DFT results

## Ba5Ta4O15(0001) (P-3m1) with a NiB(010) (Cmcm) overlayer
r2SCAN+rVV10 results
shortest distance across: 3.03 Å
interface dipole: 1.14 eV

## GaPdHo (Pnma)
r2SCAN results
quadrupole coupling size (Ga): 30.5 MHz
highest NQR line (Ga): 15.3 MHz

## Fe6ZnBaO11 (R-3m)
HSE06 results
sizes of the largest moments within atomic spheres (Fe): 4.06 μB
sizes of the largest moments within atomic spheres (O): 0.32 μB

## BaSc2Ni9 (R-3m)
r2SCAN results
field gradient Vzz (Ba): 0.65 ×10²¹ V/m²
field gradient's asymmetry (Ba): 0.00
quadrupole coupling size (Ba): 3.70 MHz
highest NQR line (Ba): 1.85 MHz
field gradient Vzz (Sc): 1.18 ×10²¹ V/m²
field gradient's asymmetry (Sc): 0.00

## C16H18Cl2O2Sn (P-1)
HSE06 results
calculated band gap: 4.2 eV

## La6TeS12 (R-3)
r2SCAN results
elastic constant C44: 19.04 GPa
Poisson's ratio (Hill average): 0.353
longitudinal speed of sound in a polycrystal: 4.444 km/s
transverse speed of sound in a polycrystal: 2.119 km/s
elastic Debye temperature: 235.6 K

## CuBa2SbO6 (I4/mmm)
r2SCAN results
wavelength (dip in reflectance): 440 nm
reflectance (dip in reflectance): 6 %

## Sn2Sc6O (Fm-3m)
r2SCAN results
volume: 20 Å³/atom

## Mo2PtC (P-3m1), (10-10) surface, 7.5 Å film
r2SCAN results
work function: 4.3 eV

## Cs2AuF (R-3m)
PBEsol results
energy of formation: -1.4 eV/atom

## CrInO3 (R-3), 300 K
r2SCAN+U results
frequency below which heat is carried in 100 nm grains (50%): 95 cm-1
frequency below which heat is carried in 100 nm grains (90%): 249 cm-1

## NbSnO4 (Cm)
r2SCAN results
highest polar longitudinal frequency: 863 cm-1

## AlV3C2 (P6_3/mmc), B substituting for C, on 1 of 16 sublattice sites
r2SCAN results
lattice constant a: 2.910 Å
lattice constant c: 17.86 Å
mean distance from the doped site to its 6 nearest neighbours: 2.069 Å
change in volume per atom: 0.397 %

## GaInAsSb (P4mm), (001) plane strained biaxially by -0.75%
r2SCAN results
resistivity times mean free path, ρλ (in the basal plane): 11.78 10⁻¹⁶ Ω m²
resistivity times mean free path, ρλ (along c): 61.21 10⁻¹⁶ Ω m²
energy relative to the unstrained cell: 1.089 meV/atom
mean in-plane stress, positive in tension: -0.819 GPa

## silicon disulfide (P2_1/c)
HSE06 results
calculated least direct gap: 4.29 eV

## Zn3Au2IrY3 (P-62m)
r2SCAN results
elastic constant (C11): 128 GPa
elastic constant (C12): 77.7 GPa
elastic constant (C13): 85.5 GPa
elastic constant (C33): 120 GPa
elastic constant (C44): 38.9 GPa